First-principles data

* Y4C2P [Cmcm]: r2SCAN electron population outside the atomic regions per formula unit 0.10
* cobalt monocarbide [P3m1]: r2SCAN+rVV10 density ρ 6.24 g/cm3, energy relative to competing phases 67 meV atom⁻¹, cohesive energy per atom 6.28 eV/atom, N(EF) 0.36 per eV per atom
* beta-cristobalite silica [I-42d], +2% strain applied along the [100] axis: r2SCAN lowest q = 0 optical phonon frequency ν_opt (minus sign if imaginary) 118.8 1/cm
* NbSn3S2Se6 [P2/m]: LDA density of states within about 0.4 eV of the Fermi energy 0.286 states/eV per atom